{"formula": "MgZn2HgSe4", "sg": "I-4", "xc": "r²SCAN", "calculated band gap [eV]": 1.37}
{"formula": "hexagonal BiCFO3", "sg": "P-62m, #189", "xc": "HSE06", "calculated band gap [eV]": 4.89}
{"formula": "monoclinic Ga2NbPt2Ta", "sg": "Pm, #6", "xc": "r²SCAN", "calculated band gap [eV]": 0.89}
{"formula": "monoclinic Al6C6Mn8Mo3Sc", "sg": "Cm, #8", "xc": "r²SCAN", "calculated band gap [eV]": 0.00}
{"formula": "orthorhombic AuBa2Mg", "sg": "Amm2, #38", "xc": "HSE06", "calculated band gap [eV]": 0.00}
{"formula": "orthorhombic BGaIr2", "sg": "Cmcm, #63", "xc": "r²SCAN", "calculated band gap [eV]": 0.00}
{"formula": "orthorhombic AsSSc3", "sg": "Pnma, #62", "xc": "PBEsol", "calculated band gap [eV]": 0.00}
{"formula": "orthorhombic CsLiTe3Th", "sg": "Cmcm, #63", "xc": "HSE06", "calculated band gap [eV]": 2.31}